Simulation summary

Task: estimate the MS-PBEl result for Ti<sub>2</sub>RhAl<sub>3</sub> (No. 156).
Answer: DOS within ~0.2 eV of E<sub>F</sub> 0.581 states/eV per atom

Task: estimate the r2SCAN+rVV10 with HSE06 band edges result for a MgGeAs<sub>2</sub> (110)/AlGaAs<sub>2</sub> (100) [zincblende (110)] junction (remark: not checked against measurements).
Answer: valence band offset E<sub>v</sub>(MgGeAs<sub>2</sub>) − E<sub>v</sub>(AlGaAs<sub>2</sub>) -0.05 eV and conduction band offset E<sub>c</sub>(MgGeAs<sub>2</sub>) − E<sub>c</sub>(AlGaAs<sub>2</sub>) -0.29 eV

Task: estimate the r2SCAN+U result for Ca<sub>3</sub>MnFe<sub>2</sub>O<sub>8</sub> (No. 4).
Answer: VB1–VB2 splitting in the spin channel of the VBM 0.05 eV

Q: What does r2SCAN+rVV10 give for silicon monotelluride (SiTe) (No. 36) (at T = 600 K)?
A: The phonon frequency below which 50% of the heat is carried is 57 1/cm and the phonon frequency below which 90% of the heat is carried is 222 1/cm.